With DFT (r2SCAN), we obtain for F6 O2 Rb2 in P1, no. 1 an energy above the ground-state hull of 27 meV/atom, a cohesive energy of the solid of 2.47 eV atom⁻¹ and a crystallographic density Dx of 2.90 g/cm3. With DFT (r2SCAN), we obtain for In2GaAl2P5 in I-4m2 a lowest Γ-point phonon frequency excluding acoustic modes (imaginary reported as negative) of 61.70 1/cm, a mean high-frequency relative permittivity of 8.586 and a directionally averaged long-wavelength refractive index of 2.930.